First-principles data

formula & space group & theory & result \\
\hline
Ti5Nb2O14 & Cmm2 & r2SCAN+U & cell volume V 922.3 Å³; number of atoms in the cell 84 \\
rhombohedral GaCdAsSe & R3m & PET-OMat-S (machine-learned potential) & cell volume V (hexagonal axes, Z = 3) 319.6 Å³; volume per atom 26.63 Å³ \\